Simulation summary

Within r2SCAN meta-GGA, Zr$_{4}$AuAs (P4/mcc) is found to have a width of hyperbolic range of 0.00 eV and a mean interband ε2 from 800 to 2500 nm of 44.
Within r²SCAN+rVV10, the $\mathrm{V_{Se}}^{0}$ defect in Sb$_{16}$Se$_{21}$S$_{3}$ (P$\bar{1}$) (Se-rich chemical potentials, position 2i, (x, y, z) = (0.14, 0.45, 0.71)) is found to have a unrelaxed formation energy of 2.20 eV and a change of net moment of 0.0 μB.
LaRhPdAs$_{2}$ (P4/nmm) was studied in r2SCAN meta-GGA, where its plasma frequency equals 3.99 eV, its rms Fermi velocity equals 5.47 ×10⁵ m/s, its resistivity times mean free path equals 17.9 ×10⁻¹⁶ Ω m², its lowest plasma frequency equals 2.46 eV, its highest plasma frequency equals 4.56 eV and its resistivity times mean free path along best axis equals 13.7 ×10⁻¹⁶ Ω m².
The $\mathrm{La_{i}}$ defect in La$_{3}$GaO$_{6}$ (Cmc2$_{1}$) (growth conditions giving the lowest defect formation energy) was studied in r²SCAN with HSE06 band edges, where its formation energy with Fermi level at valence band top (charge +3) equals -4.83 eV, its formation energy with Fermi level at valence band top (charge +2) equals -1.41 eV, its formation energy with Fermi level at valence band top (charge +1) equals 1.08 eV, its formation energy with Fermi level at valence band top (charge 0) equals 5.81 eV and its formation energy with Fermi level at valence band top (charge -1) equals 10.26 eV.
Within r2SCAN meta-GGA, NdRh3Si2 (101) (Imma) (2 Si termination above NdRh2) is found to have a work function of 4.31 eV.
Dion–Jacobson RbLaNb$_{2}$O$_{7}$ (P4/mmm) was studied in r²SCAN shifted to the HSE06 gap, where its refractive index at long wavelengths equals 2.02, its electronic permittivity equals 4.07, its refractive index at 589 nm equals 2.07, its birefringence at long wavelengths equals 0.038, its birefringence at 589 nm equals 0.032 and its Abbe number equals 30.
Within r²SCAN+U, a random substitutional alloy of SrGe$_{0.75}$V$_{0.25}$O$_{3}$ (Pm$\bar{3}$m) is found to have a mean sizes of spin moments in atomic spheres (V) of 0.78 μB.
Within HSE06 hybrid DFT, SrSiAs2 (I-42d) is found to have a mean electron effective mass of 0.37 m_e.
Hf$_{3}$S$_{2}$SeTe$_{3}$ (R3) ((0001) biaxial strain, ε = -2%) was studied in rVV10, where its calculated band gap equals 0.00 eV.
Within r2SCAN meta-GGA, Mn$_{2}$Pu$_{3}$N$_{6}$ (I4/mmm) is found to have a mean Bader basin volume (Mn) of 7.9 Å³, a mean Bader basin volume (Pu) of 16.4 Å³ and a mean Bader basin volume (N) of 11.3 Å³.
CsAg$_{2}$TaTe$_{4}$ (Ama2) was studied in r2SCAN meta-GGA, where its shear modulus equals 5 GPa and its Young's modulus equals 14 GPa.
the Sr$_{6}$CaBi$_{2}$F$_{10}$(311) surface (Cmmm) was studied in r2SCAN meta-GGA, where its surface energy equals 0.58 J/m2.
the MgAlSi(112) surface (Pnma) was studied in GGA-PBEsol, where its work function equals 3.99 eV.
Within r²SCAN+U, Ca4MnFe3Si10O30 (P1) is found to have a net magnetic moment of 0.00 μB/atom.
Ta on Ga's site in β-Ga2O3 (C2/m) (site 4i at 0.34 0 0.19, in the growth that favours it most) was studied in r²SCAN with HSE06 band edges (remark: further charges may be stable), where its formation energy with Fermi level at valence band top (charge +2) equals -5.47 eV and its formation energy with Fermi level at valence band top (charge +1) equals -2.20 eV.
Within r²SCAN+rVV10, TiAsTe$_{4}$ (C2/m) is found to have a mean Bader charge (Ti) of 1.49 e, a mean Bader charge (As) of 0.18 e and a mean Bader charge (Te) of -0.42 e.
Pb3HfTi2O9 (P4mm) was studied in HISS, where its mean electron effective mass equals 0.86 m_e.
Mg$_{8}$Zn$_{2}$Ga (C2/m) was studied in r2SCAN meta-GGA, where its interband ε2 (3 eV) equals 6.7 and its interband ε2 (5 eV) equals 1.2.
Within HSE06 hybrid DFT, Ti$_{3}$Sn$_{7}$O$_{20}$ (Cmmm) is found to have a calculated least direct gap of 3.70 eV.
Within r2SCAN meta-GGA, MgPd$_{14}$Bi (P4/mmm) is found to have a plasma frequency of 3.47 eV, a rms Fermi velocity of 2.53 ×10⁵ m/s, a resistivity times mean free path of 11.7 ×10⁻¹⁶ Ω m², a lowest plasma frequency of 3.20 eV, a highest plasma frequency of 3.60 eV and a resistivity times mean free path along best axis of 11.1 ×10⁻¹⁶ Ω m².
TaNb6Pt (Pm-3) was studied in r2SCAN meta-GGA, where its volume equals 17.8 Å³/atom.
Within r²SCAN+rVV10, Sc$_{2}$Sn$_{3}$Br$_{12}$ (R3c) is found to have a density of 4.59 g/cm³, an energy above competing phases of 26 meV/atom and a cohesive energy of 3.49 eV/atom.
Sr$_{2}$NiF$_{8}$ (C2/m) was studied in r²SCAN+U, where its mean Bader basin volume (Sr) equals 16.5 Å³, its mean Bader basin volume (Ni) equals 6.0 Å³ and its mean Bader basin volume (F) equals 15.1 Å³.
Within r²SCAN+rVV10, P63/mcm Nb5N6(0001) on R-3m PtCoO2(0001) is found to have a work of separation of 4.39 J/m², a shortest distance across of 1.99 Å and a contact potential of -4.34 eV.
Within r²SCAN+rVV10, NaAsF$_{4}$ (P2$_{1}$/c) is found to have a formation energy of -2.54 eV/atom.
Within r2SCAN meta-GGA, Sr2Cu5Zn4 (Fmmm) is found to have a states at the Fermi level of 0.38 per eV per atom.
Within r2SCAN meta-GGA, Pb$_{4}$CdS$_{3}$Se$_{2}$ (I4mm) is found to have a formation energy of -0.67 eV/atom.
Within r2SCAN meta-GGA, BaSeO$_{4}$ (P2$_{1}$/c) is found to have a mean Bader basin volume (Ba) of 23.9 Å³, a mean Bader basin volume (Se) of 8.3 Å³ and a mean Bader basin volume (O) of 16.8 Å³.
Within r2SCAN meta-GGA, NaPmCr$_{2}$O$_{8}$ (I$\bar{4}$m2) (remark: 4f levels left out) is found to have an energy above hull of 0.0 meV/atom and a density of 4.00 g/cm³.
MnReF6 (R-3) was studied in HSE06 hybrid DFT, where its calculated least direct gap equals 4.82 eV.
Cu$_{2}$MnI$_{4}$ (I$\bar{4}$2m) was studied in r²SCAN with spin-orbit coupling in second variation, where its orbital moment of the most magnetic atom in r2SCAN equals 0.024 μB.
K3Ho3US8 (R-3m) was studied in r²SCAN+rVV10, where its volume equals 27.0 Å³/atom.